Computed values

formula & symmetry & system & expt. & theory & remark & result \\
\hline
rhombohedral Sn$_2$Si$_7$C & R3m & -0.75% (0001) biaxial strain & - & hybrid DFT (HSE06) & - & calculated band gap 0.00 eV \\
monoclinic BaAu$_{11}$Ge & C2/m & - & - & DFT (r2SCAN) & - & unscreened plasma energy of free electrons 4.27 eV; least unscreened plasma energy over polarisations 3.97 eV; plasmonic quality −ε1/ε2 at 633 nm 0.73; sunlight absorbed by an opaque piece 32 %; daylight through a 10 nm film 33 %; width of hyperbolic range 0.00 eV \\
cubic CdAl$_3$N & Pm$\bar{3}$m & - & - & MACE-MPA-0 (machine-learned potential) & - & lowest optical phonon at the zone centre (negative if imaginary) 150.0 cm⁻¹ \\
cubic Pd$_7$As & Fm$\bar{3}$m & - & - & DFT (r2SCAN) & - & states at the Fermi level per eV per atom of its element (Pd 4d) 1.32; states at the Fermi level per eV per atom of its element (As 4s) 0.064; states at the Fermi level per eV per atom of its element (As 4p) 0.45 \\
rhombohedral tantalum diselenide & R$\bar{3}$m & -0.75% axial strain in the [11$\bar{2}$0] direction & - & rSCAN & - & density of states within about 0.2 eV of the Fermi level 0.521 states/eV per atom; mean Fermi velocity 5.139 10⁵ m/s \\
Ba2Hf7O16 & R-3 & - & - & GW (G0W0 from r2SCAN) & - & calculated band gap 6.11 eV \\
orthorhombic Zn$_2$NBr & Pna2$_1$ & - & - & DFT (r2SCAN) & - & highest polar longitudinal frequency 756 cm-1 \\
BiCdO2Cl & P21/m & at 300 K & - & r2SCAN+rVV10 & - & frequency below which heat is carried in 100 nm grains (50%) 49 cm-1; frequency below which heat is carried in 100 nm grains (90%) 374 cm-1 \\
rhombohedral Mg$_3$In & R$\bar{3}$m & - & - & DFT (r2SCAN) & - & shear modulus 19.8 GPa; Young's modulus 51.8 GPa; Poisson ratio 0.31; density 3.51 g/cm³; hydrostatic bulk modulus 44.9 GPa; universal anisotropy index 0.06 \\
melilite-type strontium magnesium disilicate & - & - & - & HSE06+D3 & - & calculated least direct gap 6.77 eV \\
orthorhombic Rh$_2$CuAl$_3$ & Cmmm & - & - & DFT (r2SCAN) & - & interband ε2 (3 eV) 8.5; interband ε2 (5 eV) 6.6 \\
rhombohedral MgCdPo$_2$ & R3m & - & - & r2SCAN+rVV10 & - & electrons per atom (filled shells, Cd 4d) 10; band centre from the valence band top (filled shells, Cd 4d) -8.30 eV; electrons per atom (filled shells, Po 6p) 5.1; band centre from the valence band top (filled shells, Po 6p) -1.78 eV \\
rhombohedral ZnGaSn$_2$ & R3m & - & - & DFT (r2SCAN) & - & quadrupole coupling size (Ga) 3.65 MHz; highest NQR line (Ga) 1.82 MHz \\
2H-MoS2 & P63/mmc & N on S's site next to a vacancy of S & - & hybrid DFT (HSE06) & - & binding energy (positive if they attract) (N_S(0) + v_S(0) + h⁺ → N_S–v_S(+1)) 1.25 eV; binding energy (positive if they attract) (N_S(0) + v_S(0) → N_S–v_S(0)) 1.04 eV; binding energy (positive if they attract) (N_S(-1) + v_S(0) → N_S–v_S(-1)) 0.63 eV \\
BaGa2O4 & Cmc21 & at 300 K & - & DFT (r2SCAN) & - & lattice thermal conductivity within one 100 nm grain (a) 1.6 W/(m K); lattice thermal conductivity within one 100 nm grain (b) 1.6 W/(m K); lattice thermal conductivity within one 100 nm grain (c) 2.0 W/(m K) \\
Hf-ended SrHfO$_3$ (010)/TiN (001) interface & - & - & - & r2SCAN+rVV10 & this method failed a lab check: a work of adhesion's change between two substrates & work of separation 2.51 J/m²; work of adhesion (at most twice the metal's surface energy) 2.51 J/m² \\
LaSeF & P63/mmc & self-trapped hole & - & DFT (r2SCAN) & no self-trapped carrier was found & trapping energy 0.00 eV \\
MgHgSe2 & I-42d & - & - & DFT (r2SCAN) & - & lowest optical phonon at the zone centre (negative if imaginary) 27.99 cm⁻¹; mean lattice thermal conductivity at 300 K 0.934 W/(m K); lattice thermal conductivity across the c axis at 300 K 0.927 W/(m K); mean lattice thermal conductivity at 300 K with a single isotope of each element 0.943 W/(m K) \\
Te-Ga-Si-Sb glass (27 at.% Ga, 19 at.% Si and 8 at.% Sb, balance Te) & - & - & - & r2SCAN+rVV10 & a learned potential made the glass & harmonic heat capacity (500 K) 0.263 J/(g K); harmonic heat capacity (600 K) 0.265 J/(g K) \\
rhombohedral NiPt$_2$Cu & R$\bar{3}$m & - & - & DFT (r2SCAN) & - & net magnetic moment 0.33 μB per atom \\
Pb2O(SO4) & C2/m & (001) surface, ending in O over S, from the bulk band edges & - & DFT (r2SCAN) & - & surface electron affinity 3.88 eV \\
cubic ZnS (110) with a hexagonal NiSb (10$\bar{1}$1) overlayer & - & - & - & r2SCAN+rVV10 with HSE06 band edges & this method failed a lab check: a barrier's change between two metals on one substrate & electron barrier 1.42 eV; hole barrier 1.98 eV \\
La4RhPd3 & Pmm2 & - & - & DFT (r2SCAN) & - & formation energy -0.84 eV per atom \\
LaMnNi3Al & P-6m2 & - & - & DFT (r2SCAN) & - & nearest neighbours (Ni–Al) 2.46 Å; nearest neighbours (Mn–Ni) 2.47 Å; nearest neighbours (La–Al) 3.06 Å \\
rhombohedral Sc$_5$Ta$_2$C$_4$N$_3$ & R$\bar{3}$m & - & - & DFT (r2SCAN) & - & formation energy -1.39 eV per atom \\
tetragonal HfMoNi$_2$Ge$_4$ & P4mm & - & - & hybrid DFT (HSE06) & - & volume 14.9 Å³ per atom \\
rhombohedral Y$_3$Pd$_8$Zn & R3m & - & - & DFT (r2SCAN) & - & states at the Fermi level 0.40 per eV per atom \\
monoclinic CoGa & P2$_1$ & - & CoGa (B2, Pm-3m): formation enthalpy -71 kJ/mol & DFT (r2SCAN) & - & formation energy -0.10 eV per atom \\
hexagonal Ti$_4$InC$_2$S & P$\bar{6}$m2 & - & - & DFT (r2SCAN) & - & electrons per atom (filled shells, C 2p) 3.4; band centre from the Fermi level (filled shells, C 2p) -3.54 eV; electrons per atom (filled shells, S 3p) 4.6; band centre from the Fermi level (filled shells, S 3p) -5.10 eV \\
Sc5Cu4Ag & P4/mmm & - & - & DFT (r2SCAN) & - & resistivity times mean free path along worst axis 13.4 ×10⁻¹⁶ Ω m² \\
PbNpF6 & Fm-3m & - & - & DFT (r2SCAN) & - & energy above hull 70 meV/atom; cohesive energy 4.96 eV/atom; density 4.70 g/cm³; formation energy with spin-orbit coupling -3.355 eV/atom \\
triclinic BiSb$_3$Ge$_2$O$_{10}$ & P1 & - & - & DFT (r2SCAN) & - & formation energy -1.52 eV per atom \\